Task: estimate the r2SCAN+rVV10 result for Ag<sub>3</sub>SnTe<sub>3</sub> (space group P2<sub>1</sub>/c, no. 14).
Answer: net moment per formula unit 0.00 μB